DFT results

r²SCAN+rVV10 run on bilayer of CoTe finished: normal stiffness per unit area = 42.9 GPa/nm, in-plane interlayer spring constant per unit area (k_∥) = 29.1 GPa/nm, vertical gap between the layers' outermost atomic centres = 3.10 angstrom